Computed values

Q: What does derived from AMSET without the carriers' screening of phonons (r2SCAN's bands fitted to HSE06's, with spin-orbit coupling), and from the phonons' Boltzmann equation (r2SCAN+rVV10) give for Bi$_{2}$Pb$_{2}$Te$_{4}$S [No. 164]?
A: The peak n-type ZT at 600 K with the lattice thermal conductivity scaled from 300 K is 0.73.